First-principles data

Within HSE06, potassium pentafluoroaluminate (K<sub>2</sub>AlF<sub>5</sub>) (P4/mmm) is found to have a cell volume V (8 atoms) of 132.9 Å³ and a volume per atom of 16.62 Å³.
SrNb<sub>8</sub>O<sub>14</sub> (Pbam) was studied in PBEsol, where its cell volume (46 atoms) equals 556.6 Å³.
wurtzite silver bromide was studied in PBEsol, where its cell volume equals 115.6 Å³, its number of formula units Z equals 2 and its volume per atom equals 28.89 Å³.
tetragonal zirconia was studied in RPBE, where its conventional cell volume (Z = 2) equals 70.60 Å³.
Within r²SCAN+rVV10, Ga<sub>2</sub>Sn<sub>2</sub>O<sub>5</sub> (P2/c) is found to have a unit cell volume (Z = 2) of 254.9 Å³.
Na<sub>3</sub>Cl<sub>2</sub>Br (Immm) was studied in WC, where its cell volume equals 285.5 Å³ and its number of formula units Z equals 2.
Within r²SCAN+rVV10, Ba<sub>3</sub>TiGe<sub>2</sub>O<sub>9</sub> (C2/c) is found to have a cell volume V of 1097 Å³ and a number of atoms in the cell of 60.
Within PET-OMat-S (machine-learned potential), Ti<sub>2</sub>RuSeS<sub>2</sub> (C2) is found to have a volume of the unit cell of 188.0 Å³ and a number of formula units Z of 2.
Within PBE, rock-salt potassium fluoride is found to have a unit cell volume of 157.9 Å³, a number of formula units Z of 4 and a volume per atom of 19.74 Å³.
SnZnS2 (P-6m2) was studied in rev-vdW-DF2, where its unit cell volume equals 218.7 Å³, its number of atoms in the cell equals 8 and its volume per atom equals 27.34 Å³.
Within r²SCAN, Dy11Y5O24 (P1) is found to have a unit cell volume of 596.0 Å³ and a number of atoms in the cell of 40.
AgHgSbTe<sub>3</sub> (Cc) was studied in PBE, where its unit cell volume (Z = 4) equals 874.6 Å³.
Within SevenNet-l3i5 (machine-learned potential), Ti<sub>4</sub>SnSb (P-6m2) is found to have a unit cell volume of 110.5 Å³ and a number of atoms in the cell of 6.
Within PET-OMAD-S+D3(BJ) (machine-learned potential), GeSiC<sub>2</sub> (P-6m2) is found to have a cell volume V of 56.39 Å³, a number of atoms in the cell of 4 and a volume per atom of 14.10 Å³.
BTe (Fmm2) was studied in SevenNet-0+D3(BJ) (machine-learned potential) (remark: doubtful: it relaxed to a cell whose proportions differ from the given one's by over 8%), where its unit cell volume (16 atoms) equals 307.6 Å³.
Within r²SCAN, BaSrIn<sub>2</sub>I<sub>6</sub> (R3) is found to have a unit cell volume (hexagonal axes, 30 atoms) of 1495 Å³.
Within r²SCANh, Ti<sub>5</sub>OsSi<sub>12</sub>O<sub>36</sub> (C2) is found to have a unit-cell volume of 1248 Å³, a number of atoms in the cell of 108 and a volume per atom of 11.56 Å³.
Hf<sub>3</sub>InN<sub>4</sub> (Pm-3m) was studied in PBEsol, where its unit cell volume (8 atoms) equals 94.96 Å³ and its volume per atom equals 11.87 Å³.
Within GFN1-xTB (tight binding), Al<sub>7</sub>PAs<sub>6</sub> (R3m) is found to have a unit cell volume (hexagonal axes, 42 atoms) of 907.9 Å³.
Within HSE06, Li<sub>2</sub>Ga<sub>2</sub>Se<sub>3</sub>Te (C2) is found to have a cell volume of 398.8 Å³ and a number of atoms in the cell of 16.
Within PBE, Pb<sub>3</sub>Zr<sub>2</sub>Te<sub>7</sub> (I4/mmm) is found to have a unit cell volume (24 atoms) of 838.2 Å³ and a volume per atom of 34.92 Å³.
Ta<sub>2</sub>TiC<sub>3</sub> (P-3m1) was studied in PBE, where its unit cell volume equals 65.44 Å³ and its number of formula units Z equals 1.
Within r²SCAN, zinc chromate (ZnCrO<sub>4</sub>) (I-4) is found to have a unit cell volume (Z = 2) of 226.7 Å³.
Within PBEsol+D3, Ba<sub>2</sub>Al<sub>4</sub>Si<sub>3</sub>As (P-4m2) is found to have a cell volume V (Z = 1) of 214.8 Å³.